GGA-PBE gives beta-Li3PO4 [Pmn21] a unit cell volume (16 atoms) of 159.4 Å³.